Calculated properties

| Crystal | Symmetry | System | Method | Result | measured |
|---|---|---|---|---|---|
| Ni3GeTe2 | - | two-dimensional (2D) nanosheet, bilayer, 180° twist, Te on top of Te | PBEsol+DMFT | electronic heat capacity coefficient γ 8.298 mJ/(mol K²) | - |
| Y8Sb3PTe4 | #166 | - | r2SCAN+rVV10 | energy above hull 20 meV/atom; cohesive energy 5.13 eV/atom; states at Fermi level 0.44 per eV per atom; unenhanced Sommerfeld coefficient 16.5 mJ/(mol K²); density 5.90 g/cm³; formation energy with spin-orbit coupling -1.581 eV/atom | - |
| Ag2CuGeSe4 | #82 | - | r2SCAN | energy above hull 19 meV/atom; cohesive energy 3.19 eV/atom; states at Fermi level 0.79 per eV per atom; unenhanced Sommerfeld coefficient 14.88 mJ/(mol K²); density 5.78 g/cm³ | - |
| Ce2CoZrS5 | #36 | - | r2SCAN | energy above hull 72 meV/atom; cohesive energy 5.59 eV/atom; states at Fermi level 0.20 per eV per atom; unenhanced Sommerfeld coefficient 4.14 mJ/(mol K²); density 5.29 g/cm³ | - |
| CaY5 | Amm2 | - | r2SCAN | energy above hull 44 meV/atom; cohesive energy 3.74 eV/atom; states at Fermi level 0.82 per eV per atom; unenhanced Sommerfeld coefficient 11.58 mJ/(mol K²); density 3.89 g/cm³ | - |
| Ca4AgAuN2 | #38 | - | r2SCAN | energy above hull 0.0 meV/atom; cohesive energy 3.85 eV/atom; states at Fermi level 0.05 per eV per atom; unenhanced Sommerfeld coefficient 0.88 mJ/(mol K²); density 5.15 g/cm³; formation energy with spin-orbit coupling -0.814 eV/atom | - |
| Ca3Mg2Cu2Sb4 | P-3m1 | - | r2SCAN+rVV10 | isochoric heat capacity (50 K) 98 J/(mol K); isochoric heat capacity (100 K) 190 J/(mol K); isochoric heat capacity (200 K) 246 J/(mol K); isochoric heat capacity (298 K) 261 J/(mol K); isochoric heat capacity (600 K) 271 J/(mol K); isochoric heat capacity (1000 K) 273 J/(mol K) | - |
| Ba2LaYSe4 | P2/m | - | r2SCAN+rVV10 | energy above hull 28 meV/atom; cohesive energy 5.23 eV/atom; states at Fermi level 0.40 per eV per atom; unenhanced Sommerfeld coefficient 7.60 mJ/(mol K²); density 5.65 g/cm³ | - |
| HfPd5Si | #123 | - | r2SCAN | energy above hull 0.0 meV/atom; cohesive energy 5.32 eV/atom; states at Fermi level 0.20 per eV per atom; unenhanced Sommerfeld coefficient 3.29 mJ/(mol K²); density 11.28 g/cm³; formation energy with spin-orbit coupling -0.817 eV/atom | - |
| YNi2Ge | #166 | - | r2SCAN | energy above hull 86 meV/atom; cohesive energy 4.90 eV/atom; states at Fermi level 0.58 per eV per atom; unenhanced Sommerfeld coefficient 5.48 mJ/(mol K²); density 7.02 g/cm³ | - |
| Mo2WVSe5Te3 | #6 | 6 GPa | PBEsol+DMFT | electronic heat capacity coefficient γ 12.02 mJ/(mol K²) | - |
| Ni4In3Sn2Sb | #156 | ε_biax = -3.6% in the (0001) plane | PBEsol+DMFT | electronic heat capacity coefficient γ 8.94 mJ/(mol K²) | - |
| full-Heusler Ni2TiIn | - | - | r2SCAN | isochoric heat capacity (50 K) 28.8 J/(mol K); isochoric heat capacity (100 K) 64.4 J/(mol K); isochoric heat capacity (200 K) 88.4 J/(mol K); isochoric heat capacity (298 K) 94.4 J/(mol K); isochoric heat capacity (600 K) 98.4 J/(mol K); isochoric heat capacity (1000 K) 99.2 J/(mol K) | - |
| Ba8Pd3Au | #166 | - | r2SCAN+rVV10 | energy above hull 3 meV/atom; cohesive energy 3.35 eV/atom; states at Fermi level 0.62 per eV per atom; unenhanced Sommerfeld coefficient 17.5 mJ/(mol K²); density 4.98 g/cm³; formation energy with spin-orbit coupling -0.437 eV/atom | - |
| CuGa2 with 3 of 14 Ga atoms replaced by In | - | - | r2SCAN | volume change on forming from the elements -7.55 %; heat of formation -0.0486 eV/atom; energy above competing phases 0.024 eV/atom | - |
| SRO327 (Sr3Ru2O7) | #139 | - | PBEsol+DMFT | electronic heat capacity coefficient γ 59.10 mJ/(mol K²) | Sr3Ru2O7 (Ccce): Sommerfeld coefficient 220 mJ/(mol K²) (zero magnetic field, low-temperature C/T) |
| NbV3Ga2C2 | #156 | - | r2SCAN | energy above hull 26 meV/atom; cohesive energy 5.73 eV/atom; states at Fermi level 0.58 per eV per atom; unenhanced Sommerfeld coefficient 10.88 mJ/(mol K²); density 6.80 g/cm³ | - |
| NiAl8Ge | Pmmm | - | a learned potential, harmonic, on a structure that the potential relaxed and DFT didn't | ratio of the lowest phonon gap's upper edge to its lower (1 if there is no gap) by a learned potential 1; zero-point energy by a learned potential 37.8 meV per atom; vibrational entropy at 298 K by a learned potential 288 J/(mol K) | - |
| TiCu3 | #221 | - | PBEsol+DMFT | electronic heat capacity coefficient γ 24.348 mJ/(mol K²) | - |
| La2NiRuB2N2 | #115 | - | r2SCAN | energy above hull 0.0 meV/atom; cohesive energy 6.19 eV/atom; states at Fermi level 0.25 per eV per atom; unenhanced Sommerfeld coefficient 4.72 mJ/(mol K²); density 7.52 g/cm³ | - |
| WRu4Al3 | #139 | ε_[100] = -2.25%, uniaxial | PBEsol+DMFT | electronic heat capacity coefficient γ 5.568 mJ/(mol K²) | - |
| HfPd5 | #65 | - | r2SCAN, harmonic, at constant volume | harmonic heat capacity at 298 K by r2SCAN 144.0 J/(mol K) | - |
| PtAl with 6 of 12 Pt atoms replaced by Pd | - | - | r2SCAN | volume change on forming from the elements -6.91 %; heat of formation -1.04 eV/atom; energy above competing phases -0.017 eV/atom | - |
| TaSeBr | #12 | - | r2SCAN+rVV10 | energy above hull 18 meV/atom; cohesive energy 5.13 eV/atom; states at Fermi level 0.30 per eV per atom; unenhanced Sommerfeld coefficient 2.13 mJ/(mol K²); density 8.02 g/cm³; formation energy with spin-orbit coupling -0.946 eV/atom | - |